Simulation summary

According to DFT-r2SCAN, the (101) CoSc₂ surface (I4/mcm, no. 140) (terminated by half a plane of Co over Sc) has a γ_surf of 1.4 J/m².
According to HSE03, the (100) surface of HfCo4Ge6 (I-42m) (9.2 Å film) has a calculated E_g of 0.0 eV.
According to DFT-r2SCAN, Cu₂Mg₃RhY₃ (P6̄2m, no. 189) has an electric field gradient V_zz at Y of -1.20 ×10²¹ V/m², a η_Q(Y) of 0.89, an electric field gradient V_zz at Mg of 0.85 ×10²¹ V/m², a η_Q(Mg) of 0.30, an absolute value of the nuclear quadrupole coupling constant of magnesium of 4.08 MHz and a highest-frequency Mg NQR line of 1.20 MHz.
According to DFT-r2SCAN, Ag₆F₁₂Y (R3̄, no. 148) has a local magnetic moment on Ag of 0.32 μ_B.
At the DFT-r2SCAN level, F₆HgLiRb (P312, no. 149) shows an electron band mass of 9.40 m_e.
At the DFT-r2SCAN level, Ir₂PdZn₈ (Cmmm, no. 65) shows a Bader partial charge averaged over Ir sites of -1.04 e, a Bader partial charge averaged over Pd sites of -0.85 e and a Bader partial charge averaged over Zn sites of 0.37 e.
At the r2SCAN+rVV10 level, P6̄m2 NbN(101̄0) on top of I4/mmm XeF₂(101) shows a shortest distance across the interface of 2.33 Å and an interface dipole (ID) of -0.0404 eV.
According to HSE06+D3, At₂Ba (P3̄m1, no. 164) has a calculated E_g of 3.9 eV.
According to DFT-r2SCAN, indium(III) nitrate (Cc, no. 9) has an In phonon band center of 148 1/cm, a N phonon band center of 936 1/cm and an O phonon band center of 487 1/cm.
According to DFT-r2SCAN, Ga₃LiRu₂ (Cmmm, no. 65) has an absorptive part of the interband relative permittivity at 3 eV of 9.6 and an absorptive part of the interband relative permittivity at 5 eV of 9.9.
According to DFT-r2SCAN, CaMgF4 (C2/c) has a Fröhlich coupling constant α for electrons of 4.06, an electron-polaron binding energy E_b of 243 meV, a polaron effective mass m*_p (electron) of 1.5 m_e, a Fröhlich coupling constant α for holes of 15.5 and an average LO phonon energy of 56 meV.
According to DFT-r2SCAN, Ti3Mn3SnGe2 (P-62m) has a shear modulus of 53 GPa and an E-modulus of 136 GPa.
According to r2SCAN+rVV10 with HSE06 band edges, the Cmc2₁ Si₂N₂O(110)/Pm3̄m Ca₃PN(110) heterojunction has a valence-band edge of Si₂N₂O above that of Ca₃PN of -2.92 eV and a conduction-band edge of Si₂N₂O above that of Ca₃PN of 2.12 eV.
According to r2SCAN0, Cl₄F₂GeRb₂ (C2/m, no. 12) has a calculated E_g of 5.9 eV.
At the DFT-r2SCAN level, B2 YRh (Pm-3m) shows a reflectance dip wavelength of 470 nm and a dip reflectance of 31 %.
At the r2SCAN+rVV10 level, KPbSb (Pnma, no. 62) shows a calculated E_g of 0.1 eV.
According to r2SCAN+rVV10, Hg₂PaSe₆Tl₃ (C2/m, no. 12) has a Bader partial charge averaged over Tl sites of 0.57 e, a Bader partial charge averaged over Hg sites of 0.44 e, a Bader partial charge averaged over Pa sites of 2.15 e and a Bader partial charge averaged over Se sites of -0.79 e.
In the lab, the interface of SiO2 with LaAlO3 shows a valence band offset of 2.5 eV (LaAlO3's edge is the higher). According to r2SCAN+rVV10 with HSE06 band edges, P3221 SiO2(10-10) on Pm-3m LaAlO3(110) has a valence-band edge of SiO₂ above that of LaAlO₃ of -1.83 eV and a conduction-band edge of SiO₂ above that of LaAlO₃ of 1.16 eV.
At the DFT-r2SCAN level, FeIr₂Y₂ (Immm, no. 71) shows a ρ × λ (worst axis) of 28.0 ×10⁻¹⁶ Ω m².
At the DFT-r2SCAN level, FeOsTe₄ (P2/m, no. 10) shows a Bader volume averaged over Fe sites of 12.4 Å^3, a Bader volume averaged over Os sites of 19.4 Å^3 and a Bader volume averaged over Te sites of 25.5 Å^3.
According to DFT-PBEsol, Au₅Zn₃ (P4/mmm, no. 123) (under 20 GPa) has a V/N of 14 A^3/atom.
At the r2SCAN+rVV10 level, an atomically thin sheet of cobalt trichloride (C2/m, no. 12) (2L) shows an energy of cleavage of 0.3 J/m².
At the r2SCAN+rVV10 level, F₅GeSb (P1, no. 1) shows a V/N of 16 A^3/atom.
According to r2SCAN + SOC, electron carriers in AgLaSSe (R3̄m, no. 166) has a thermopower S with 1e+18 carriers/cm³ at 600 K of -537 μV K⁻¹, a thermopower S with 1e+19 carriers/cm³ at 600 K of -342 μV K⁻¹, a thermopower S with 1e+20 carriers/cm³ at 600 K of -173 μV K⁻¹ and a thermopower S with 1e+21 carriers/cm³ at 600 K of -81 μV K⁻¹.